compound, space group, functional, result
LaZnPO, P4/nmm, r2SCAN, La-projected ⟨ωph⟩ 134 cm-1; Zn-projected ⟨ωph⟩ 132 cm-1; P-projected ⟨ωph⟩ 241 cm-1; O-projected ⟨ωph⟩ 377 cm-1
rubidium metaborate, "R-3c, no. 167", r2SCAN, Rb-projected ⟨ωph⟩ 87 cm-1; B-projected ⟨ωph⟩ 898 cm-1; O-projected ⟨ωph⟩ 490 cm-1
ordered Cd0.8Zn0.2Te, "R3m, no. 160", r2SCAN+rVV10, Cd-projected ⟨ωph⟩ 97 cm-1; Zn-projected ⟨ωph⟩ 121 cm-1; Te-projected ⟨ωph⟩ 109 cm-1
MnSb2F12, "P-1, no. 2", r2SCAN+U+rVV10, Mn-projected ⟨ωph⟩ 197 cm-1; Sb-projected ⟨ωph⟩ 243 cm-1; F-projected ⟨ωph⟩ 323 cm-1
Y3ScO6, "R-3, no. 148", r2SCAN, Y-projected ⟨ωph⟩ 201 cm-1; Sc-projected ⟨ωph⟩ 289 cm-1; O-projected ⟨ωph⟩ 408 cm-1
Hf5Ga2C3, R-3m, r2SCAN, Hf-projected ⟨ωph⟩ 150 cm-1; Ga-projected ⟨ωph⟩ 127 cm-1; C-projected ⟨ωph⟩ 581 cm-1
NiPS, "P2_13, no. 198", r2SCAN, Ni-projected ⟨ωph⟩ 205 cm-1; P-projected ⟨ωph⟩ 301 cm-1; S-projected ⟨ωph⟩ 284 cm-1
CoSi3P3, P21, r2SCAN, Co-projected ⟨ωph⟩ 269 cm-1; Si-projected ⟨ωph⟩ 338 cm-1; P-projected ⟨ωph⟩ 335 cm-1
Zn2GaPN4, "I-4, no. 82", r2SCAN, Zn-projected ⟨ωph⟩ 190 cm-1; Ga-projected ⟨ωph⟩ 245 cm-1; P-projected ⟨ωph⟩ 561 cm-1; N-projected ⟨ωph⟩ 627 cm-1
ZrCo2Si2, "I4/mmm, no. 139", r2SCAN, Zr-projected ⟨ωph⟩ 153 cm-1; Co-projected ⟨ωph⟩ 253 cm-1; Si-projected ⟨ωph⟩ 376 cm-1
Bi6MnSe10, "R-3m, no. 166", r2SCAN+rVV10, phonon band centre 105 cm-1; ΘD from the first moment of the phonon DOS 202 K; widest phononic band gap 0 cm-1; ZPE 19.6 meV per atom; heat capacity per unit mass at constant volume and 298 K 0.197 J g⁻¹ K⁻¹
In2CrTe4, "P-3m1, no. 164", r2SCAN+rVV10, In-projected ⟨ωph⟩ 112 cm-1; Cr-projected ⟨ωph⟩ 152 cm-1; Te-projected ⟨ωph⟩ 96 cm-1
Co(SO4)F, "P-1, no. 2", r2SCAN+U, Co-projected ⟨ωph⟩ 247 cm-1; S-projected ⟨ωph⟩ 664 cm-1; O-projected ⟨ωph⟩ 514 cm-1; F-projected ⟨ωph⟩ 298 cm-1
BiMgCo3O8, "R-3m, no. 166", r2SCAN+U, phonon band centre 425 cm-1; ΘD from the first moment of the phonon DOS 816 K; widest phononic band gap 0 cm-1; ZPE 79.1 meV per atom; heat capacity per unit mass at constant volume and 298 K 0.421 J g⁻¹ K⁻¹
Hf2ZrNi4As4, "Pm, no. 6", r2SCAN, phonon band centre 172 cm-1; ΘD from the first moment of the phonon DOS 330 K; widest phononic band gap 7 cm-1; ZPE 32.0 meV per atom; heat capacity per unit mass at constant volume and 298 K 0.262 J g⁻¹ K⁻¹
Ba7Al(BO3)6, "R-3, no. 148", r2SCAN, Ba-projected ⟨ωph⟩ 93 cm-1; Al-projected ⟨ωph⟩ 343 cm-1; B-projected ⟨ωph⟩ 855 cm-1; O-projected ⟨ωph⟩ 436 cm-1